DFT-HSE06 predicts that the Pd 3d5/2 XPS peak of tetragonal CaPd2P2 (I4/mmm, No. 139) has a XPS binding energy referenced to EF of 334.29 eV.

DFT-r2SCAN gives triclinic Mg2InGa4 (P1, No. 1) a 5s-projected local density of states at the Fermi level per eV per indium atom of 0.088, a 5p-projected local density of states at the Fermi level per eV per indium atom of 0.28, a 4s-projected local density of states at the Fermi level per eV per gallium atom of 0.062 and a 4p-projected local density of states at the Fermi level per eV per gallium atom of 0.29.

r2SCAN+rVV10 predicts that trigonal Pu3I7Br (P3m1, No. 156) has a total magnetic moment per atom of 0.00 μB per atom.

r2SCAN + spin-orbit coupling predicts that valence-band holes in monoclinic C6H3Li2N3O7 (P21, No. 4) (remark: The holes are so heavy that they may hop rather than move in bands, which the calculation assumes) has a Seebeck coefficient α for a doping density of 1e+18/cm³ at 600 K of 776 uV/K, a Seebeck coefficient α for a doping density of 1e+19/cm³ at 600 K of 578 uV/K, a Seebeck coefficient α for a doping density of 1e+20/cm³ at 600 K of 379 uV/K and a Seebeck coefficient α for a doping density of 1e+21/cm³ at 600 K of 173 uV/K.

DFT-HSE06 predicts that C at a substitutional site next to a single vacancy in Si (silicon) has a (+/0) donor level above the valence band of 0.21 eV, a donor ionization energy (+/0) of 0.93 eV, an acceptor ionization energy (0/-) of 0.60 eV, a (0/-) acceptor level below the conduction band of 0.55 eV, a (-/2-) double acceptor level above the valence band of 1.01 eV and a (-/2-) double acceptor level below the conduction band of 0.13 eV.

DFT-r2SCAN predicts that TaNbAs2P2 (Cm) has a V/N of 17.1 Å³ per atom.

DFT-r2SCAN predicts that orthorhombic LaNiGa2 (Cmcm, No. 63) has a bulk modulus B of 87 GPa.

DFT-r2SCAN gives the (31-42) face of rhombohedral Ba3In(BO3)3 (R-3, No. 148) (terminated by Ba (out of Ba3B3O3), with O, half a plane of O, half a plane of O, Ba2B3O3 (out of Ba3B3O3) and 3 O beneath) a surface formation energy of 0.98 J/m2.

r2SCAN+U gives CaMnRuO6 (P312) a saturation magnetization of 0.11 T and a Fermi-level spin polarization of -100 %.

DFT-HSE06 predicts that orthorhombic Ti(CN2)2 (Pbcn, No. 60) has a theoretical E_gap of 2.57 eV.

DFT-r2SCAN predicts that orthorhombic TlO(OH) (Pmn21, No. 31) has a conduction-band effective mass of 0.21 m0.

DFT-r2SCAN gives a self-trapped hole (STH) in CuAu-I Ga0.5Al0.5As (remark: no self-trapped carrier was found) a self-trapping energy EST of 0.00 eV.

DFT-r2SCAN gives orthorhombic Sc2Ge5 (Pmmn, No. 59) an average Bader charge of Sc of 1.50 e and an average Bader charge of Ge of -0.60 e.

DFT-r2SCAN gives trigonal Pt2InS3 (P-3m1, No. 164) a 5d-projected local density of states at the Fermi level per eV per platinum atom of 0.23, a 5s-projected local density of states at the Fermi level per eV per indium atom of 0.13, a 5p-projected local density of states at the Fermi level per eV per indium atom of 0.29 and a 3p-projected local density of states at the Fermi level per eV per sulfur atom of 0.16.

DFT-r2SCAN gives WC-type vanadium mononitride (P-6m2, No. 187) a ρ of 6.36 g/cm3, an energy above the convex hull of competing phases of -188 meV atom⁻¹, a cohesive energy per atom of 6.09 eV atom⁻¹ and an electronic DOS g(EF) of 0.10 per eV per atom. Experiment gives VN (Fm-3m) a cohesive energy of 293 kcal/mol, or 6.35 eV per atom. Experiment gives VN (cubic, Fm-3m) a density of 6.11 g/cm³.

DFT-r2SCAN predicts that BeCdSeTe (Pmm2) (+1.5% biaxial strain in the (100) plane) has a lowest Γ-point phonon frequency excluding acoustic modes (imaginary reported as negative) of 67.46 cm^-1.